derived from AMSET without the carriers' screening of phonons (r²SCAN's bands fitted to HSE06's, with spin-orbit coupling), and from the phonons' Boltzmann equation (r²SCAN+rVV10) run on CdGe2O5 in #2 finished: dimensionless figure of merit at 600 K, optimized over hole concentration, with the phonon thermal conductivity scaled from 300 K = 0.030
derived from AMSET without the carriers' screening of phonons (r²SCAN's bands fitted to HSE06's, with spin-orbit coupling), and from the phonons' Boltzmann equation (r²SCAN) run on Sr3AsP2 in #189 finished: dimensionless figure of merit at 600 K, optimized over hole concentration, with the phonon thermal conductivity scaled from 300 K = 0.151
derived from AMSET without the carriers' screening of phonons (r²SCAN's bands fitted to HSE06's, with spin-orbit coupling), and from the phonons' Boltzmann equation (r²SCAN+rVV10) run on In2Bi4S9 in #165 finished: dimensionless figure of merit at 600 K, optimized over hole concentration, with the phonon thermal conductivity scaled from 300 K = 0.199
derived from AMSET without the carriers' screening of phonons (r²SCAN's bands fitted to HSE06's, with spin-orbit coupling), and from the phonons' Boltzmann equation (r²SCAN) run on ternary skutterudite Ge3Ir2Se3 in R-3 finished: dimensionless figure of merit at 600 K, optimized over hole concentration, with the phonon thermal conductivity scaled from 300 K = 0.104
derived from AMSET without the carriers' screening of phonons (r²SCAN's bands fitted to HSE06's, with spin-orbit coupling), and from the phonons' Boltzmann equation (r²SCAN+rVV10) run on Y2SrTe4 in #10 finished: dimensionless figure of merit at 600 K, optimized over hole concentration, with the phonon thermal conductivity scaled from 300 K = 0.11
derived from AMSET without the carriers' screening of phonons (r²SCAN's bands fitted to HSE06's, with spin-orbit coupling), and from the phonons' Boltzmann equation (r²SCAN+rVV10) run on InCd2AgS4 in #31, temperature: 300 finished: dimensionless figure of merit at 600 K, optimized over hole concentration, with the phonon thermal conductivity scaled from 300 K = 0.472